Calculated properties

FeO (R-3m) / r2SCANh / calculated band gap: 1.45 eV
tetragonal SrLi2As2 (I4/mmm, No. 139), start: HSE06 / GW (G0W0@HSE06) / calculated band gap: 0.67 eV